{"formula": "trigonal Cl6CsPaTl", "sg": "No. 163", "xc": "r2SCAN+rVV10 shifted to the HSE06 gap", "absorption threshold for vertical transitions at α = 1 μm⁻¹ [eV]": 4.34, "computed absorption onset energy minus bandgap [eV]": 1.35, "absorption threshold for vertical transitions at α = 10 μm⁻¹ [eV]": 6.00, "α_direct at λ = 589 nm [per μm]": 0.00, "ideal solar conversion efficiency of a 0.5 micron thick PV cell without phonon-assisted absorption [%]": 0.3}
{"formula": "monoclinic Na2O3Pd", "sg": "No. 12", "xc": "r2SCAN shifted to the HSE06 gap", "absorption threshold for vertical transitions at α = 1 μm⁻¹ [eV]": 3.00, "computed absorption onset energy minus bandgap [eV]": 0.25, "absorption threshold for vertical transitions at α = 10 μm⁻¹ [eV]": 3.08, "α_direct at λ = 589 nm [per μm]": 0.00, "ideal solar conversion efficiency of a 0.5 micron thick PV cell without phonon-assisted absorption [%]": 4.3}
{"formula": "orthorhombic InMn2O5", "sg": "No. 55", "xc": "r2SCAN+U shifted to the HSE06 gap", "absorption threshold for vertical transitions at α = 1 μm⁻¹ [eV]": 3.45, "computed absorption onset energy minus bandgap [eV]": 0.62, "absorption threshold for vertical transitions at α = 10 μm⁻¹ [eV]": 3.92, "α_direct at λ = 589 nm [per μm]": 0.00, "ideal solar conversion efficiency of a 0.5 micron thick PV cell without phonon-assisted absorption [%]": 2.2}
{"formula": "PuHCl3", "sg": "P-1", "xc": "r2SCAN+rVV10 shifted to the HSE06 gap", "absorption threshold for vertical transitions at α = 1 μm⁻¹ [eV]": 3.31, "computed absorption onset energy minus bandgap [eV]": 0.08, "absorption threshold for vertical transitions at α = 10 μm⁻¹ [eV]": 5.75, "α_direct at λ = 589 nm [per μm]": 0.00, "ideal solar conversion efficiency of a 0.5 micron thick PV cell without phonon-assisted absorption [%]": 2.2}
{"formula": "trigonal O2P2S6Sr3", "sg": "No. 164", "xc": "r2SCAN shifted to the HSE06 gap", "absorption threshold for vertical transitions at α = 1 μm⁻¹ [eV]": 3.73, "computed absorption onset energy minus bandgap [eV]": 0.91, "absorption threshold for vertical transitions at α = 10 μm⁻¹ [eV]": 5.03, "α_direct at λ = 589 nm [per μm]": 0.00, "ideal solar conversion efficiency of a 0.5 micron thick PV cell without phonon-assisted absorption [%]": 0.5}
{"formula": "triclinic AuGdNd2O6", "sg": "No. 2", "xc": "r2SCAN shifted to the HSE06 gap", "remark": "4f levels left out", "absorption threshold for vertical transitions at α = 1 μm⁻¹ [eV]": 3.69, "computed absorption onset energy minus bandgap [eV]": 0.25, "absorption threshold for vertical transitions at α = 10 μm⁻¹ [eV]": 4.13, "α_direct at λ = 589 nm [per μm]": 0.00, "ideal solar conversion efficiency of a 0.5 micron thick PV cell without phonon-assisted absorption [%]": 0.7}
{"formula": "trigonal Ba3CeO9Pu2", "sg": "No. 164", "xc": "r2SCAN shifted to the HSE06 gap", "absorption threshold for vertical transitions at α = 1 μm⁻¹ [eV]": 3.19, "computed absorption onset energy minus bandgap [eV]": 0.02, "absorption threshold for vertical transitions at α = 10 μm⁻¹ [eV]": 3.78, "α_direct at λ = 589 nm [per μm]": 0.00, "ideal solar conversion efficiency of a 0.5 micron thick PV cell without phonon-assisted absorption [%]": 0.8}
{"formula": "monoclinic Br6HgK2Tl2", "sg": "No. 12", "xc": "r2SCAN+rVV10 shifted to the HSE06 gap", "absorption threshold for vertical transitions at α = 1 μm⁻¹ [eV]": 2.92, "computed absorption onset energy minus bandgap [eV]": 0.13, "absorption threshold for vertical transitions at α = 10 μm⁻¹ [eV]": 3.26, "α_direct at λ = 589 nm [per μm]": 0.00, "ideal solar conversion efficiency of a 0.5 micron thick PV cell without phonon-assisted absorption [%]": 5.4}